Within PBEsol+SOC, CrRh2Pb (I4/mmm) (biaxial ε∥ = +2%, (001) plane) is found to have a magnetic moment of 0.00 μB per atom.